DFT results

Within r²SCAN, In6Sr5Y [Immm, orthorhombic] (remark: metallic, and in good metals electrons carry most of the heat) is found to have a Pugh ratio (K/G) of 1.76, a longitudinal sound velocity of 3.41 km/s, a transverse elastic wave velocity vt of 1.94 km/s, a vm of 2.16 km/s, a Debye characteristic temperature of 202 K and a minimal lattice thermal conductivity (k_min) of 0.40 W/m-K.
Zr4AlPN2 [P-6m2] was studied in r²SCAN, where its atomic volume equals 15.8 Å3/atom.
Within HSE, the (11-20) face of As5GaIn4 [R3m, rhombohedral] (thickness t = 6.4 Å) is found to have a surface electron affinity (EA) of 4.31 eV.
Within r²SCAN, AgAl3Ca2 [P6_3/mmc, hexagonal] is found to have a ratio of absorption cross-section to particle volume for a small sphere suspended in water at wavelengths of 400 to 700 nm of 17 μm²/μm³ and a ratio of absorption cross-section to particle volume for a small sphere suspended in water at wavelengths of 700 to 1350 nm of 5.0 μm²/μm³.
Within r2SCAN with HSE06 band edges, the V_Cs defect in C2CsO6Sm [C2/c, monoclinic] (remark: further charges may be stable) is found to have an unpaired-electron count n_unp at a net charge of 0 of 1 and an unpaired-electron count n_unp at a net charge of -1 of 0.00.
Within r2SCAN+rVV10, Sr2CaAsN [P4/mmm] is found to have a conduction-band effective mass of 0.22 mₑ.
Within r2SCAN+rVV10, As2Cs2V [Ibam, orthorhombic] is found to have an occupation n_4p per As atom of 4.2 and a band center ε_4p − E_VBM of occupied As states of -1.79 eV.
Within r2SCAN shifted to the HSE06 gap, Rb2PdF4 [P4/mmm] is found to have an ordinary-ray index of refraction at a wavelength of 589 nm of 1.53 and a c-axis refractive index at 589 nm of 1.50.
Within r2SCAN+rVV10, C16H24O6 [P-1, triclinic] is found to have an occupation n_2p per C atom of 2.8, a band center ε_2p − E_VBM of occupied C states of -4.82 eV, an occupation n_1s per H atom of 0.7, a band center ε_1s − E_VBM of occupied H states of -4.95 eV, an occupation n_2p per O atom of 4.5 and a band center ε_2p − E_VBM of occupied O states of -4.36 eV.
Within HSE, AlCrGa [P4_2/mmc, tetragonal] is found to have a theoretical band gap of 0.00 eV.
Br vacancy in Cs3Bi2Br9 [P-3m1] (site 6i at 0.16 0.84 0.66) was studied in r2SCAN+rVV10 with HSE06 band edges, where its ZPL energy for hole capture by the 0 charge state equals 1.87 eV, its relaxation energy E_rel (hole capture, initial charge 0) equals 0.88 eV, its mean energy of the phonons coupled to hole capture by a centre of charge 0 equals 13 meV, its lower bound on the HR factor for hole capture at charge 0 equals 67.5, its classical nonradiative hole-trapping barrier (defect charge 0 before capture) equals 0.28 eV and its emission maximum assuming radiative hole capture by a center of charge 0 equals 0.99 eV.
Ti6RuTe2 [P-62m] was studied in r²SCAN, where its occupation n_5p per Te atom equals 4.3 and its tellurium 5p band centre (filled states only, Fermi level at zero) equals -5.30 eV.
Within r²SCAN, the (101) face of O5SiSr3 [P4/ncc, tetragonal] (top layer half a plane of O, then O, from the bulk band edges) is found to have a surface ionization potential (IP) of 5.06 eV.
ClIO4Pb2Sb2 [Amm2, orthorhombic] was studied in r²SCAN, where its conduction-band effective mass equals 0.41 mₑ.
Within r²SCAN, PtRh2Y3Zn3 [P-62m, hexagonal] is found to have a Fermi-level DOS projected onto Y 4d orbitals (per eV per Y atom) of 0.81, a Fermi-level DOS projected onto Rh 4d orbitals (per eV per Rh atom) of 0.39, a Fermi-level DOS projected onto Pt 5d orbitals (per eV per Pt atom) of 0.15 and a Fermi-level DOS projected onto Zn 3d orbitals (per eV per Zn atom) of 0.011.
As measured, Bi2Te3 (R-3m) has a cohesive energy of 2.34 eV per atom (heats of formation). As measured, Bi2Te3 (tellurobismuthite, R-3m) has a density of 7.642 g/cm³. rhombohedral Bi2Te3 [R-3m] (no spin) was studied in r2SCAN+rVV10, where its ρ equals 7.56 g cm⁻³ and its crystal binding energy relative to isolated atoms equals 2.77 eV atom⁻¹.
tetragonal PtS(100)/rhombohedral Sb2TeSe2(0001) was studied in r2SCAN+rVV10 with HSE06 band edges, where its electron barrier from Sb2TeSe2 into PtS equals 1.34 eV.
The 119Sn nuclear gamma resonance (NGR) spectrum of LaRuSn2 [Cmcm, orthorhombic] was studied in r²SCAN, where its site-averaged isomer shift δIS (CaSnO3 or SnO2 reference) equals 1.79 mm/s.
In3GaBi4S4 [P1] was studied in HSE06+D3(BJ), where its atomic volume equals 26.9 Å3/atom.
Within HSE, n-type carriers in AgErGe [P-62m, hexagonal] is found to have a thermoelectric power (TEP) at 600 K with doping of 1e+18 per cubic centimetre of -18 μV/K, a thermoelectric power (TEP) at 600 K with doping of 1e+19 per cubic centimetre of -19 μV/K, a thermoelectric power (TEP) at 600 K with doping of 1e+20 per cubic centimetre of -24 μV/K and a thermoelectric power (TEP) at 600 K with doping of 1e+21 per cubic centimetre of -30 μV/K.
Within r2SCAN+rVV10, BiSe3Y [R3m, rhombohedral] is found to have an energy per unit area required to peel a layer from the bulk of 20.3 meV/Å^2, a per-atom exfoliation energy of 60 meV/atom, a vacuum level difference between the two sides of the monolayer of 1.14 eV and a geometric thickness of one layer (without vdW radii) of 6.72 Å.
Within r2SCAN with spin–orbit coupling, Ag2S6Sc2Zr [P-31m, trigonal] (remark: The undoped crystal's own electrons and holes change the coefficient by 10 μV/K or more up to 10¹⁸ per cm³ at 900 K, and the second set's often at heavier doping and lower temperature too. Those values hang on the gap, and on giving electrons and holes the same relaxation time. r2SCAN usually makes a gap too narrow. HSE06 gives these bands a gap of 1.69 eV) is found to have an undoped Seebeck coefficient at 600 K in the density-of-states scattering model of -192 μV/K and an undoped Seebeck coefficient at 900 K in the density-of-states scattering model of -35 μV/K.
Within r²SCAN, Au8GaSi2 [C2/m, monoclinic] is found to have a bare intraband plasma frequency ħω_p of 4.75 eV, a lowest unscreened intraband plasma energy over electric-field directions of 4.10 eV, a −ε′/ε″ (633 nm) of 1.0, a solar-weighted absorptance of an optically thick sample of 27 %, a luminous transmittance T_lum for a 10 nm thin film of 23 % and a spectral extent of optical hyperbolicity of 0.00 eV.
Within r2SCAN+rVV10, Cs2La2PaSe6 [C2/m, monoclinic] is found to have a La quadrupolar coupling constant CQ (absolute value) of 28.2 MHz and a maximum lanthanum nuclear quadrupole resonance (NQR) frequency of 6.03 MHz.